{"compound": "amorphous Si–B–Ba–O–N (29.4 at.% Si, 4.5 at.% B, 3.3 at.% Ba, 50.9 at.% O and 11.9 at.% N)", "method": "r2SCAN+rVV10", "remark": "a learned potential made the glass", "density [g/cm3]": 2.740, "Young's modulus [GPa]": 78.129, "average coordination number of the cations": 4.178, "mean nearest-neighbour bond distance [Å]": 1.828, "formation energy [eV per atom]": -2.546}
{"compound": "amorphous Si52Y25Sr23 oxynitride with 5% N", "method": "a learned potential", "density [g/cm3]": 3.668, "atomic number density ρ0 [atoms/nm³]": 69.772, "average coordination number of the cations": 5.332}
{"compound": "hexagonal V3GeC2", "space_group": "P63/mmc", "method": "DFT (r2SCAN)", "density [g/cm3]": 6.37, "energy relative to the most stable decomposition products [meV atom⁻¹]": 33, "atomisation energy per atom [eV per atom]": 6.06, "electronic DOS g(EF) [per eV per atom]": 0.70}
{"compound": "cubic ordered ZnTe0.75S0.25", "space_group": "P-43m", "method": "DFT (PBEsol)", "density [g/cm3]": 5.487, "average nearest-neighbour interatomic distance [Å]": 2.471, "cell length a [Å]": 5.893, "mean S–neighbor distance (4 nearest neighbors) [Å]": 2.386, "mean Te–neighbor distance (4 nearest neighbors) [Å]": 2.612}
{"compound": "Sr4Te3", "space_group": "Pm-3m", "method": "rev-vdW-DF2", "density [g/cm3]": 4.22, "energy relative to the most stable decomposition products [meV atom⁻¹]": 101, "electronic DOS g(EF) [per eV per atom]": 0.28}
{"compound": "monoclinic RhCo3", "space_group": "C2/m", "system": "NSP calculation", "method": "DFT (r2SCAN)", "density [g/cm3]": 10.52, "atomisation energy per atom [eV per atom]": 4.44, "electronic DOS g(EF) [per eV per atom]": 2.576}
{"compound": "cubic CuPd2Zn", "space_group": "Fm-3m", "system": "-1.6% isotropic strain within the (110) plane", "method": "DFT (r2SCAN)", "density [g/cm3]": 10.71, "average nearest-neighbour interatomic distance [Å]": 2.556, "distance from copper to the closest atom in its first coordination shell [Å]": 2.558, "longest Cu bond length in the first coordination shell [Å]": 2.607, "relative change in the (110) interplanar spacing [%]": 1.362}
{"compound": "orthorhombic FeCs3S3", "space_group": "Cmce", "method": "r2SCAN+rVV10", "density [g/cm3]": 3.93}
{"compound": "tetragonal Nb2Fe2La2Ca3As2N6S", "space_group": "I4/mmm", "method": "DFT (r2SCAN)", "density [g/cm3]": 5.33, "energy relative to the most stable decomposition products [meV atom⁻¹]": -1, "atomisation energy per atom [eV per atom]": 5.46, "electronic DOS g(EF) [per eV per atom]": 0.05}
{"compound": "tetragonal Zn4CuSr2Si3", "space_group": "P-4m2", "method": "DFT (r2SCAN)", "density [g/cm3]": 5.19}
{"compound": "cubic In2Al6N", "space_group": "Fm-3m", "method": "DFT (PBEsol)", "density [g/cm3]": 4.456, "average nearest-neighbour interatomic distance [Å]": 2.294, "cell length a [Å]": 8.455, "mean first-shell distance at the Al site [Å]": 2.096}
{"compound": "amorphous GeTeSe (atomic ratio Ge:Te:Se = 13:14:73)", "method": "r2SCAN+rVV10", "remark": "a learned potential made the glass", "density [g/cm3]": 4.435, "Young's modulus [GPa]": 13.452, "⟨CN⟩": 2.290, "mean nearest-neighbour bond distance [Å]": 2.431, "formation energy [eV per atom]": -0.023}
{"compound": "amorphous Sb56Te29Se15", "method": "r2SCAN+rVV10", "remark": "a learned potential made the glass", "density [g/cm3]": 5.829, "Young's modulus [GPa]": 23.801, "⟨CN⟩": 2.670, "mean nearest-neighbour bond distance [Å]": 2.837, "formation energy [eV per atom]": -0.004}
{"compound": "orthorhombic Cu2Sc7Te2", "space_group": "Imm2", "method": "DFT (r2SCAN)", "density [g/cm3]": 4.76, "energy relative to the most stable decomposition products [meV atom⁻¹]": 18, "atomisation energy per atom [eV per atom]": 4.28, "electronic DOS g(EF) [per eV per atom]": 0.76}
{"compound": "Ge3S5", "space_group": "Pcca", "method": "r2SCAN+rVV10", "density [g/cm3]": 2.98, "energy relative to the most stable decomposition products [meV atom⁻¹]": 89, "atomisation energy per atom [eV per atom]": 3.73}
{"compound": "Pt2SbTe", "space_group": "P-6m2", "method": "DFT (r2SCAN)", "density [g/cm3]": 12.37, "energy relative to the most stable decomposition products [meV atom⁻¹]": 110, "atomisation energy per atom [eV per atom]": 4.35, "electronic DOS g(EF) [per eV per atom]": 0.59}
{"compound": "cubic InRhNiMg", "space_group": "F-43m", "method": "DFT (r2SCAN)", "density [g/cm3]": 8.30}
{"compound": "tetragonal SnZnP2", "space_group": "P-4m2", "method": "DFT (r2SCAN)", "density [g/cm3]": 4.53, "energy relative to the most stable decomposition products [meV atom⁻¹]": -24, "atomisation energy per atom [eV per atom]": 3.14, "measured": "SnZnP2 (chalcopyrite, I-42d): density 4.527 g/cm³ (X-ray)"}
{"compound": "amorphous Hf–Ti–Al–O (25.8 at.% Hf, 4.4 at.% Ti, 3.7 at.% Al and 66 at.% O)", "method": "r2SCAN+rVV10", "remark": "a learned potential made the glass", "density [g/cm3]": 8.30}
{"compound": "orthorhombic HgC4N2H4Cl2", "space_group": "Imma", "method": "r2SCAN+rVV10", "remark": "elastically unstable", "density [g/cm3]": 3.50}
{"compound": "monoclinic Ga2Au2SeTe3", "space_group": "C2", "method": "DFT (PBEsol)", "density [g/cm3]": 7.347, "average nearest-neighbour interatomic distance [Å]": 2.567, "cell length a [Å]": 13.42, "unit-cell parameter b [Å]": 6.127, "cell parameter along the c axis [Å]": 6.112, "lattice parameter β (conventional cell) [degrees]": 116.5}
{"compound": "hexagonal Ni2TeS2", "space_group": "P-6m2", "method": "r2SCAN+rVV10", "density [g/cm3]": 6.03, "energy relative to the most stable decomposition products [meV atom⁻¹]": 129, "atomisation energy per atom [eV per atom]": 3.99, "electronic DOS g(EF) [per eV per atom]": 0.49}
{"compound": "triclinic MoNSeO7", "space_group": "P-1", "method": "r2SCAN+rVV10", "density [g/cm3]": 3.64, "energy relative to the most stable decomposition products [meV atom⁻¹]": 26, "atomisation energy per atom [eV per atom]": 4.45}
{"compound": "Lu4Ru7Ge6", "space_group": "Im-3m", "method": "DFT (r2SCAN)", "density [g/cm3]": 10.92, "energy relative to the most stable decomposition products [meV atom⁻¹]": 6, "atomisation energy per atom [eV per atom]": 5.61, "electronic DOS g(EF) [per eV per atom]": 0.67}